Computed values

CaYAuTe3 (P21/m)
functional: r²SCAN+rVV10
elastic tensor component C46: 1.6 GPa

Cu2Al2Te3Se (C2)
functional: r²SCAN+rVV10 and r²SCAN
elastic tensor component C44: 37.3 GPa
elastic tensor component C55: 25.2 GPa
elastic tensor component C66: 38.5 GPa
elastic tensor component C15: -10.5 GPa
elastic tensor component C25: 1.0 GPa
elastic tensor component C35: 9.2 GPa